formula, space group, method, result
CsBaCo2Br8, P-1, r²SCAN+U+rVV10, cell volume V 424.1 Å³; number of formula units Z 1
Cu₂ZnGeTe₂S₂, "C2, monoclinic", DFT-r2SCAN, conventional cell volume 360.0 Å³; number of formula units Z 2; volume per atom 22.50 Å³
Zn₇In₂Te₉, "P3m1, trigonal", DFT-r2SCAN, unit cell volume 1055 Å³; number of atoms in the cell 36
Co₂P₃O₁₀, "C2/c, monoclinic", r²SCAN+U, volume of the unit cell 907.2 Å³; number of atoms in the cell 60
Lu₄S₅O, "Cm, monoclinic", DFT-PBE, cell volume V 420.6 Å³; number of atoms in the cell 20; volume per atom 21.03 Å³
Ta₄VW, "P4mm, tetragonal", PET-OMat-S (machine-learned potential), volume of the conventional unit cell 102.7 Å³; number of formula units Z 1
PdNiSn₂, "Pmn2₁, orthorhombic", DFT-PBEsol, unit-cell volume 141.6 Å³; number of atoms in the cell 8
wurtzite cadmium selenide, -, Stillinger-Weber (force field), conventional cell volume (4 atoms) 110.7 Å³